We ran PBEsol on rhombohedral rubidium lithium antimonide RbLi₂Sb [R3m] (remark: doubtful: the gap is so narrow that the bands may be inverted) and found that its CBM effective mass is 0.16 m0.

We ran r2SCAN on monoclinic LaAsP₄ [P2₁/m] and found that its rigidity modulus is 30.1 GPa, its Young's modulus is 77.3 GPa, its Poisson ratio is 0.28, its density ρ is 4.05 g/cm^3, its incompressibility K is 53.5 GPa and its elastic anisotropy (universal index) is 1.0.